We ran DFT-r2SCAN on Tm2Ni3B6 (space group Cmmm) and found that its ε$_{2}$ at 0.5 eV excluding the intraband (Drude) term is 45, its ε$_{2}$ at 0.75 eV excluding the intraband (Drude) term is 36, its ε$_{2}$ at 1 eV excluding the intraband (Drude) term is 33, its ε$_{2}$ at 1.25 eV excluding the intraband (Drude) term is 35, its ε$_{2}$ at 1.5 eV excluding the intraband (Drude) term is 30 and its ε$_{2}$ at 2 eV excluding the intraband (Drude) term is 18.
When Y$_{3}$Al$_{2}$Sn$_{2}$ (space group Immm) is calculated with DFT-r2SCAN, the ε$_{2}$ at 3 eV excluding the intraband (Drude) term is 13 and the ε$_{2}$ at 5 eV excluding the intraband (Drude) term is 9.0.
We ran DFT-r2SCAN on Ta$_{4}$W (space group I4/m) and found that its ε$_{2}$ at 0.5 eV excluding the intraband (Drude) term is 67, its ε$_{2}$ at 0.75 eV excluding the intraband (Drude) term is 59, its ε$_{2}$ at 1 eV excluding the intraband (Drude) term is 28, its ε$_{2}$ at 1.25 eV excluding the intraband (Drude) term is 15, its ε$_{2}$ at 1.5 eV excluding the intraband (Drude) term is 12 and its ε$_{2}$ at 2 eV excluding the intraband (Drude) term is 13.
We ran DFT-r2SCAN on TiPt$_{2}$Zn (space group I4/mmm) and found that its ε$_{2}$ at 0.5 eV excluding the intraband (Drude) term is 55, its ε$_{2}$ at 0.75 eV excluding the intraband (Drude) term is 42, its ε$_{2}$ at 1 eV excluding the intraband (Drude) term is 33, its ε$_{2}$ at 1.25 eV excluding the intraband (Drude) term is 26, its ε$_{2}$ at 1.5 eV excluding the intraband (Drude) term is 21 and its ε$_{2}$ at 2 eV excluding the intraband (Drude) term is 29.
When LaPt$_{2}$In (space group R-3m) is calculated with DFT-r2SCAN, the ε$_{2}$ at 0.5 eV excluding the intraband (Drude) term is 55, the ε$_{2}$ at 0.75 eV excluding the intraband (Drude) term is 45, the ε$_{2}$ at 1 eV excluding the intraband (Drude) term is 26, the ε$_{2}$ at 1.25 eV excluding the intraband (Drude) term is 18, the ε$_{2}$ at 1.5 eV excluding the intraband (Drude) term is 17 and the ε$_{2}$ at 2 eV excluding the intraband (Drude) term is 11.
When Fe$_{2}$CoAlC (space group P4/mmm) is calculated with DFT-r2SCAN, the ε$_{2}$ at 0.5 eV excluding the intraband (Drude) term is 51, the ε$_{2}$ at 0.75 eV excluding the intraband (Drude) term is 27, the ε$_{2}$ at 1 eV excluding the intraband (Drude) term is 20, the ε$_{2}$ at 1.25 eV excluding the intraband (Drude) term is 21, the ε$_{2}$ at 1.5 eV excluding the intraband (Drude) term is 21 and the ε$_{2}$ at 2 eV excluding the intraband (Drude) term is 13.
We ran r2SCAN+rVV10 on rock-salt praseodymium phosphide and found that its ε$_{2}$ at 0.5 eV excluding the intraband (Drude) term is 8.5, its ε$_{2}$ at 0.75 eV excluding the intraband (Drude) term is 13, its ε$_{2}$ at 1 eV excluding the intraband (Drude) term is 12, its ε$_{2}$ at 1.25 eV excluding the intraband (Drude) term is 11, its ε$_{2}$ at 1.5 eV excluding the intraband (Drude) term is 11 and its ε$_{2}$ at 2 eV excluding the intraband (Drude) term is 8.6.
When Rh$_{3}$Au$_{2}$In$_{8}$ (space group Cmmm) is calculated with DFT-r2SCAN, the ε$_{2}$ at 3 eV excluding the intraband (Drude) term is 13 and the ε$_{2}$ at 5 eV excluding the intraband (Drude) term is 6.1.
When Ba$_{3}$Pt$_{2}$Zn$_{4}$ (space group C2/m) is calculated with DFT-r2SCAN, the ε$_{2}$ at 0.5 eV excluding the intraband (Drude) term is 67, the ε$_{2}$ at 0.75 eV excluding the intraband (Drude) term is 39, the ε$_{2}$ at 1 eV excluding the intraband (Drude) term is 26, the ε$_{2}$ at 1.25 eV excluding the intraband (Drude) term is 24, the ε$_{2}$ at 1.5 eV excluding the intraband (Drude) term is 19 and the ε$_{2}$ at 2 eV excluding the intraband (Drude) term is 11.
When Ba$_{4}$SrSb$_{3}$O$_{12}$ (space group Im-3m) is calculated with DFT-r2SCAN, the ε$_{2}$ at 0.5 eV excluding the intraband (Drude) term is 0.04, the ε$_{2}$ at 0.75 eV excluding the intraband (Drude) term is 0.09, the ε$_{2}$ at 1 eV excluding the intraband (Drude) term is 0.07, the ε$_{2}$ at 1.25 eV excluding the intraband (Drude) term is 0.05, the ε$_{2}$ at 1.5 eV excluding the intraband (Drude) term is 0.04 and the ε$_{2}$ at 2 eV excluding the intraband (Drude) term is 0.11.
When Hf$_{2}$SiP$_{3}$ (space group P-4m2) is calculated with DFT-r2SCAN, the ε$_{2}$ at 0.5 eV excluding the intraband (Drude) term is 37, the ε$_{2}$ at 0.75 eV excluding the intraband (Drude) term is 19, the ε$_{2}$ at 1 eV excluding the intraband (Drude) term is 22, the ε$_{2}$ at 1.25 eV excluding the intraband (Drude) term is 17, the ε$_{2}$ at 1.5 eV excluding the intraband (Drude) term is 16 and the ε$_{2}$ at 2 eV excluding the intraband (Drude) term is 15.
We ran DFT-r2SCAN on Hf$_{2}$RuRh (space group Fm-3m) and found that its ε$_{2}$ at 0.5 eV excluding the intraband (Drude) term is 67, its ε$_{2}$ at 0.75 eV excluding the intraband (Drude) term is 29, its ε$_{2}$ at 1 eV excluding the intraband (Drude) term is 15, its ε$_{2}$ at 1.25 eV excluding the intraband (Drude) term is 15, its ε$_{2}$ at 1.5 eV excluding the intraband (Drude) term is 14 and its ε$_{2}$ at 2 eV excluding the intraband (Drude) term is 12.
We ran DFT-r2SCAN on La$_{2}$CoRu$_{2}$ (space group Immm) and found that its ε$_{2}$ at 0.5 eV excluding the intraband (Drude) term is 55, its ε$_{2}$ at 0.75 eV excluding the intraband (Drude) term is 42, its ε$_{2}$ at 1 eV excluding the intraband (Drude) term is 33, its ε$_{2}$ at 1.25 eV excluding the intraband (Drude) term is 32, its ε$_{2}$ at 1.5 eV excluding the intraband (Drude) term is 30 and its ε$_{2}$ at 2 eV excluding the intraband (Drude) term is 25.
We ran DFT-r2SCAN on CoPd$_{7}$ (space group I4/mmm) and found that its ε$_{2}$ at 3 eV excluding the intraband (Drude) term is 10 and its ε$_{2}$ at 5 eV excluding the intraband (Drude) term is 5.1.
When Cu$_{2}$AgAu$_{2}$ (space group P4/mbm) is calculated with DFT-r2SCAN, the ε$_{2}$ at 0.5 eV excluding the intraband (Drude) term is 73, the ε$_{2}$ at 0.75 eV excluding the intraband (Drude) term is 42, the ε$_{2}$ at 1 eV excluding the intraband (Drude) term is 31, the ε$_{2}$ at 1.25 eV excluding the intraband (Drude) term is 22, the ε$_{2}$ at 1.5 eV excluding the intraband (Drude) term is 15 and the ε$_{2}$ at 2 eV excluding the intraband (Drude) term is 10.
We ran DFT-r2SCAN on Ni$_{2}$PtSi (space group I4/mcm) and found that its ε$_{2}$ at 3 eV excluding the intraband (Drude) term is 13 and its ε$_{2}$ at 5 eV excluding the intraband (Drude) term is 8.5.
We ran r2SCAN+rVV10 on Pt$_{2}$PTe$_{2}$ (space group P6$_{3}$/mmc) and found that its ε$_{2}$ at 3 eV excluding the intraband (Drude) term is 11 and its ε$_{2}$ at 5 eV excluding the intraband (Drude) term is 6.2.
We ran DFT-r2SCAN on Ta$_{2}$Nb$_{5}$ (space group R-3m) and found that its ε$_{2}$ at 0.5 eV excluding the intraband (Drude) term is 32, its ε$_{2}$ at 0.75 eV excluding the intraband (Drude) term is 11, its ε$_{2}$ at 1 eV excluding the intraband (Drude) term is 8.7, its ε$_{2}$ at 1.25 eV excluding the intraband (Drude) term is 10, its ε$_{2}$ at 1.5 eV excluding the intraband (Drude) term is 11 and its ε$_{2}$ at 2 eV excluding the intraband (Drude) term is 14.
We ran DFT-r2SCAN on Sr$_{3}$Cu$_{2}$Zn$_{4}$ (space group P-6m2) and found that its ε$_{2}$ at 3 eV excluding the intraband (Drude) term is 4.2 and its ε$_{2}$ at 5 eV excluding the intraband (Drude) term is 3.0.
We ran DFT-r2SCAN on Sc4CuAu2Zn (space group R-3m) and found that its ε$_{2}$ at 0.5 eV excluding the intraband (Drude) term is 81, its ε$_{2}$ at 0.75 eV excluding the intraband (Drude) term is 27, its ε$_{2}$ at 1 eV excluding the intraband (Drude) term is 11, its ε$_{2}$ at 1.25 eV excluding the intraband (Drude) term is 8.4, its ε$_{2}$ at 1.5 eV excluding the intraband (Drude) term is 8.0 and its ε$_{2}$ at 2 eV excluding the intraband (Drude) term is 7.4.
We ran DFT-r2SCAN on MgHf$_{2}$ZrIr$_{4}$ (space group R-3m) and found that its ε$_{2}$ at 0.5 eV excluding the intraband (Drude) term is 48, its ε$_{2}$ at 0.75 eV excluding the intraband (Drude) term is 25, its ε$_{2}$ at 1 eV excluding the intraband (Drude) term is 19, its ε$_{2}$ at 1.25 eV excluding the intraband (Drude) term is 18, its ε$_{2}$ at 1.5 eV excluding the intraband (Drude) term is 19 and its ε$_{2}$ at 2 eV excluding the intraband (Drude) term is 13.
When BaSr$_{2}$LaPt (space group P4/mmm) is calculated with DFT-r2SCAN, the ε$_{2}$ at 3 eV excluding the intraband (Drude) term is 5.6 and the ε$_{2}$ at 5 eV excluding the intraband (Drude) term is 2.8.
When Sc2TiRu5Si2 (space group P4/mbm) is calculated with DFT-r2SCAN, the ε$_{2}$ at 3 eV excluding the intraband (Drude) term is 22 and the ε$_{2}$ at 5 eV excluding the intraband (Drude) term is 12.
We ran DFT-r2SCAN on Lu$_{2}$Zn$_{17}$ (space group R-3m) and found that its ε$_{2}$ at 3 eV excluding the intraband (Drude) term is 22 and its ε$_{2}$ at 5 eV excluding the intraband (Drude) term is 5.1.
We ran r2SCAN+rVV10 on Ba$_{3}$Pd$_{2}$Sb$_{4}$ (space group C2/m) and found that its ε$_{2}$ at 3 eV excluding the intraband (Drude) term is 10 and its ε$_{2}$ at 5 eV excluding the intraband (Drude) term is 6.6.
We ran DFT-r2SCAN on Pd$_{6}$Cu$_{2}$Ge (space group C2/m) and found that its ε$_{2}$ at 0.5 eV excluding the intraband (Drude) term is 90, its ε$_{2}$ at 0.75 eV excluding the intraband (Drude) term is 73, its ε$_{2}$ at 1 eV excluding the intraband (Drude) term is 51, its ε$_{2}$ at 1.25 eV excluding the intraband (Drude) term is 42, its ε$_{2}$ at 1.5 eV excluding the intraband (Drude) term is 32 and its ε$_{2}$ at 2 eV excluding the intraband (Drude) term is 19.
When Y$_{2}$Pd$_{4}$GaAl$_{3}$ (space group P-4m2) is calculated with DFT-r2SCAN, the ε$_{2}$ at 3 eV excluding the intraband (Drude) term is 4.7 and the ε$_{2}$ at 5 eV excluding the intraband (Drude) term is 6.7.
We ran r2SCAN+rVV10 on neodymium monotelluride (space group Fm-3m) and found that its ε$_{2}$ at 3 eV excluding the intraband (Drude) term is 2.6 and its ε$_{2}$ at 5 eV excluding the intraband (Drude) term is 9.3.
When NiGaSi (space group F-43m) is calculated with DFT-r2SCAN, the ε$_{2}$ at 3 eV excluding the intraband (Drude) term is 27 and the ε$_{2}$ at 5 eV excluding the intraband (Drude) term is 11.
When Mg2Pd3Au (space group Cmmm) is calculated with DFT-r2SCAN, the ε$_{2}$ at 3 eV excluding the intraband (Drude) term is 9.1 and the ε$_{2}$ at 5 eV excluding the intraband (Drude) term is 5.0.
We ran DFT-r2SCAN on Mo2Rh9Cu (space group P4/mmm) and found that its ε$_{2}$ at 0.5 eV excluding the intraband (Drude) term is 78, its ε$_{2}$ at 0.75 eV excluding the intraband (Drude) term is 86, its ε$_{2}$ at 1 eV excluding the intraband (Drude) term is 94, its ε$_{2}$ at 1.25 eV excluding the intraband (Drude) term is 81, its ε$_{2}$ at 1.5 eV excluding the intraband (Drude) term is 69 and its ε$_{2}$ at 2 eV excluding the intraband (Drude) term is 53.
When Y$_{2}$Pd$_{2}$Ga (space group Immm) is calculated with DFT-r2SCAN, the ε$_{2}$ at 0.5 eV excluding the intraband (Drude) term is 53, the ε$_{2}$ at 0.75 eV excluding the intraband (Drude) term is 33, the ε$_{2}$ at 1 eV excluding the intraband (Drude) term is 31, the ε$_{2}$ at 1.25 eV excluding the intraband (Drude) term is 31, the ε$_{2}$ at 1.5 eV excluding the intraband (Drude) term is 21 and the ε$_{2}$ at 2 eV excluding the intraband (Drude) term is 13.